Computed values

According to r²SCAN, Rb2PuO5 in P4/mmm, tetragonal has a DOS at EF with SOC of 0.40 per eV per atom.
At the r²SCAN level, Ba2Mg in P4/mmm, tetragonal shows a reflectance at 450 nm of 49 %, a reflectance at 550 nm of 50 %, a reflectance at 633 nm of 50 % and a reflectance at 650 nm of 50 %.